At the PBEsol level, Ni2GeSi [P21/m] shows a conventional cell volume (8 atoms) of 99.83 Å³.

At the r2SCAN+D4 level, HgF·H2O [#65] shows a cell volume V (20 atoms) of 265.0 Å³.

At the PBE+D3(BJ) level, NaBiS2 [R-3m] shows a cell volume V (hexagonal axes, Z = 3) of 278.0 Å³.

At the r2SCAN+D3(BJ) level, Si3GeS6Se2 [#1] shows a cell volume of 308.6 Å³ and a number of formula units Z of 1.

At the r2SCAN level, Ba2FeTaO6 [#225] shows a unit-cell volume of 534.8 Å³ and a number of atoms in the cell of 40.

At the r2SCAN+rVV10 level, Ti3Te2 [#139] shows a conventional cell volume of 220.5 Å³ and a number of formula units Z of 2.

According to r2SCAN, Li6Bi2SC4O16 [#203] has a cell volume (Z = 8) of 2560 Å³ and a volume per atom of 11.04 Å³.

According to PBE, Te2MoO9 [#123] has a cell volume V of 168.7 Å³ and a number of atoms in the cell of 12.

According to PBE+D3, CdI2-type MnI2 (remark: D3 may have made this false) has a cell volume (Z = 1) of 95.85 Å³ and a volume per atom of 31.95 Å³.

At the HSE06 level, NbPtCu4 [#216] shows a unit cell volume (24 atoms) of 311.5 Å³ and a volume per atom of 12.98 Å³.

According to r2SCAN, NaIrSn4 [#140] has a unit cell volume (Z = 4) of 591.6 Å³.

According to PBE, β-Ge3N4 has a conventional cell volume (14 atoms) of 180.0 Å³.

According to r2SCAN, B6AsN4 [#147] has a volume of the unit cell of 682.4 Å³ and a number of formula units Z of 6.

At the MACE-MPA-0 (machine-learned potential) level, MgLaRu [#189] shows a volume of the unit cell of 199.9 Å³, a number of atoms in the cell of 9 and a volume per atom of 22.21 Å³.

At the r2SCAN+U level, CeAmV2O8 [#119] shows a unit-cell volume of 348.7 Å³ and a number of atoms in the cell of 24.

At the N12 level, LiIn3P2Te2 [#115] shows a cell volume (Z = 1) of 226.8 Å³.

At the r2SCAN level, SnSbO4 [#109] shows a cell volume V (24 atoms) of 308.2 Å³ and a volume per atom of 12.84 Å³.

At the r2SCAN+rVV10 level, Cd4Te3Se [#25] shows a unit cell volume of 263.6 Å³ and a number of atoms in the cell of 8.

According to PET-OMat-S (machine-learned potential), LiMgCl2Br [#11] has a unit-cell volume of 233.0 Å³ and a number of formula units Z of 2.

At the PBE level, CaSrZr2O6 [#123] shows a conventional cell volume of 143.4 Å³ and a number of atoms in the cell of 10.

At the PET-MAD-S 1.6 (machine-learned potential) level, cubic BAs [#216] shows a volume of the unit cell (8 atoms) of 109.6 Å³ and a volume per atom of 13.70 Å³.

At the SevenNet-0 (machine-learned potential) level, ZrMo6P4 [P-6m2] shows a conventional cell volume of 165.8 Å³ and a number of formula units Z of 1.

According to PET-OMAD-S (machine-learned potential), InBN2 [#187] has a unit cell volume (4 atoms) of 45.91 Å³.

At the r2SCAN level, Hf3Al4C6 [#166] shows a unit-cell volume (hexagonal axes, 39 atoms) of 463.7 Å³.